DFT results

Q: What does PET-OMAD-S (machine-learned potential) give for rhombohedral TaWCSi in R3m, #160?
A: The cell volume V (hexagonal axes) is 158.5 Å³ and the number of formula units Z is 3.

Task: estimate the r2SCAN+rVV10 result for monoclinic Al₄As₂S₃ in Cc, #9.
Answer: unit cell volume 804.6 Å³ and number of formula units Z 4

Q: What does PET-OMAD-S (machine-learned potential) give for monoclinic Ru₃CoW in Cm, #8?
A: The cell volume V (10 atoms) is 131.9 Å³.

Q: What does PBEsol+D3(BJ) give for monoclinic ordered BeCl₁.₅I₀.₅ in Cm, #8?
A: The cell volume is 286.6 Å³, the number of atoms in the cell is 12 and the volume per atom is 23.88 Å³.

Q: What does PET-OMAD-S+D3(BJ) (machine-learned potential) give for fcc Ar in Fm-3m?
A: The unit cell volume (4 atoms) is 154.4 Å³.

Task: estimate the MS1 result for monoclinic Cu₃AsS₂Se₂ in C2, #5.
Answer: cell volume 316.6 Å³ and number of formula units Z 2

Task: estimate the PBEsol result for hexagonal Mn₄GeC₂As in P6̄m2, #187.
Answer: conventional cell volume 85.87 Å³ and number of formula units Z 1

Q: What does r2SCAN+rVV10 give for monoclinic BiRbCl₄ in C2/c, #15?
A: The volume of the conventional unit cell (Z = 4) is 817.9 Å³.

Task: estimate the PBEsol result for monoclinic Al₄Cu₃Ir₄Mo in C2, #5.
Answer: volume of the conventional unit cell 326.6 Å³ and number of atoms in the cell 24

Q: What does SevenNet-0 (machine-learned potential) give for trigonal RuNaRbF₆ in P312, #149?
A: The volume of the conventional unit cell (Z = 1) is 169.0 Å³.

Task: estimate the r2SCAN+U result for LiCrSiO4 in Pnma.
Answer: unit cell volume 268.5 Å³, number of atoms in the cell 28 and volume per atom 9.590 Å³

Q: What does r2SCAN+rVV10 give for KTi3O5N in Cmcm?
A: The volume of the conventional unit cell is 530.4 Å³ and the number of atoms in the cell is 40.

Q: What does r2SCAN give for cubic ZnBe₃Se₄ in P4̄3m, #215?
A: The volume of the conventional unit cell is 148.5 Å³ and the number of atoms in the cell is 8.

Q: What does r2SCAN+rVV10 give for rhombohedral MoH₃F₃ in R3m, #160?
A: The unit cell volume (hexagonal axes, 21 atoms) is 172.2 Å³.

Q: What does rVV10 give for wurtzite ZnS?
A: The unit cell volume is 81.43 Å³ and the number of formula units Z is 2.

Q: What does r2SCAN give for Sr4SSe3 in R-3m?
A: The volume of the unit cell (hexagonal axes) is 720.4 Å³ and the number of atoms in the cell is 24.